DFT results

HfZrNiIr (F-43m) was studied in r2SCAN, where its mean Bader basin volume (Hf) equals 13.5 Å³, its mean Bader basin volume (Zr) equals 13.2 Å³, its mean Bader basin volume (Ni) equals 16.1 Å³ and its mean Bader basin volume (Ir) equals 25.0 Å³. Within r2SCAN, As12Nd5Ni16Zr3 (P-62m, no. 189) is found to have a mean Bader basin volume (Nd) of 18.4 Å³, a mean Bader basin volume (Zr) of 13.3 Å³, a mean Bader basin volume (Ni) of 13.0 Å³ and a mean Bader basin volume (As) of 18.6 Å³. Within r2SCAN, Y4ZnGa3 (Pmm2) is found to have a mean Bader basin volume (Y) of 18.2 Å³, a mean Bader basin volume (Zn) of 28.6 Å³ and a mean Bader basin volume (Ga) of 29.9 Å³. O3SnTi (I4/m, no. 87) was studied in r2SCAN+rVV10, where its mean Bader basin volume (Ti) equals 7.0 Å³, its mean Bader basin volume (Sn) equals 23.5 Å³ and its mean Bader basin volume (O) equals 13.1 Å³. Within r2SCAN, GeInPt2Sr (P4/nmm, no. 129) is found to have a mean Bader basin volume (Sr) of 18.1 Å³, a mean Bader basin volume (Pt) of 25.8 Å³, a mean Bader basin volume (In) of 20.3 Å³ and a mean Bader basin volume (Ge) of 16.1 Å³. Within r2SCAN+rVV10, BrCl3MgTl2 (Immm, no. 71) is found to have a mean Bader basin volume (Tl) of 32.8 Å³, a mean Bader basin volume (Mg) of 5.4 Å³, a mean Bader basin volume (Br) of 31.2 Å³ and a mean Bader basin volume (Cl) of 32.1 Å³. AsGeW (C2/m, no. 12) was studied in r2SCAN, where its mean Bader basin volume (W) equals 15.5 Å³, its mean Bader basin volume (Ge) equals 17.1 Å³ and its mean Bader basin volume (As) equals 18.0 Å³. Within r2SCAN, NSc3Zn (R-3c, no. 167) is found to have a mean Bader basin volume (Sc) of 12.0 Å³, a mean Bader basin volume (Zn) of 33.3 Å³ and a mean Bader basin volume (N) of 14.5 Å³.